{"compound": "Cs2MnBr6", "space_group": "Fm-3m", "method": "r2SCAN+U", "total spin moment [μB/formula unit]": 0.00}
{"compound": "NiCoS2", "space_group": "R-3m", "method": "r²SCAN", "remark": "another spin order may be lower", "magnetic moment per formula unit [μB]": 0.81}